DFT results

Compound	Space group	Method	Mixing enthalpy with respect to P-6m2 MoWSe$_4$ and P-6m2 MoWS$_4$ [meV atom⁻¹]
W$_2$Mo$_2$Se$_7$S	Cm, No. 8	HSE06+D3(BJ)	6.533